{"formula": "Ba1 P2 Th1", "sg": "#166", "case": "temperature: 600, bands: hse06, carriers: electrons, doping: 19", "xc": "perturbation theory (r²SCAN)", "electronic contribution to the dielectric constant as entered in AMSET": 11.1}
{"formula": "Br1 Ca1 Sb1 Zn1", "sg": "#164", "case": "temperature: 900, bands: hse06, carriers: electrons, doping: 19", "xc": "perturbation theory (r²SCAN)", "electronic contribution to the dielectric constant as entered in AMSET": 7.1}
{"formula": "In1 S6 Sc3", "sg": "#141", "case": "temperature: 600, bands: hse06, carriers: electrons, doping: 19", "xc": "perturbation theory (r²SCAN)", "electronic contribution to the dielectric constant as entered in AMSET": 6.3}
{"formula": "Bi4 S3 Te3", "sg": "#160", "case": "temperature: 600, bands: hse06, carriers: holes, doping: 19", "xc": "perturbation theory (r²SCAN)", "electronic contribution to the dielectric constant as entered in AMSET": 16.7}
{"formula": "Mg3 S4 Zn1", "sg": "#31", "case": "temperature: 900, bands: hse06, carriers: electrons, doping: 19", "xc": "perturbation theory (r²SCAN)", "electronic contribution to the dielectric constant as entered in AMSET": 4.1}
{"formula": "Ge5 S1 Se1 Te3", "sg": "#160", "case": "temperature: 300, bands: hse06, carriers: electrons, doping: 19", "xc": "perturbation theory (r²SCAN)", "electronic contribution to the dielectric constant as entered in AMSET": 30.9}
{"formula": "Sn3Te2Se", "sg": "Pnma", "case": "temperature: 900, bands: hse06, carriers: electrons, doping: 19", "xc": "perturbation theory (r²SCAN)", "electronic contribution to the dielectric constant as entered in AMSET": 18.8}
{"formula": "Ag1 Ga1 S3 Zn1", "sg": "#8", "xc": "perturbation theory (r²SCAN)", "electronic contribution to the dielectric constant as entered in AMSET": 6.0}
{"formula": "BaSe2", "sg": "C2/c", "case": "temperature: 600, bands: hse06, carriers: electrons, doping: 19", "xc": "perturbation theory (r²SCAN)", "electronic contribution to the dielectric constant as entered in AMSET": 6.6}
{"formula": "SrLa2C6", "sg": "P21", "xc": "perturbation theory (r²SCAN)", "electronic contribution to the dielectric constant as entered in AMSET": 8.6}
{"formula": "Cs1 Cu2 Te4 V1", "sg": "#5", "case": "temperature: 600, bands: hse06, carriers: holes, doping: 19", "xc": "perturbation theory (r²SCAN)", "electronic contribution to the dielectric constant as entered in AMSET": 8.4}
{"formula": "sulvanite Cu3NbTe4", "sg": "P-43m", "case": "temperature: 900, bands: hse06, carriers: electrons, doping: 19", "xc": "perturbation theory (r²SCAN)", "electronic contribution to the dielectric constant as entered in AMSET": 9.0}
{"formula": "Cd1 Mg2 Se5 Zn2", "sg": "#44", "xc": "perturbation theory (r²SCAN)", "electronic contribution to the dielectric constant as entered in AMSET": 5.4}
{"formula": "As2 Ca1 Zn2", "sg": "#164", "case": "temperature: 600, bands: hse06, carriers: electrons, doping: 19", "xc": "perturbation theory (r²SCAN)", "electronic contribution to the dielectric constant as entered in AMSET": 10.8}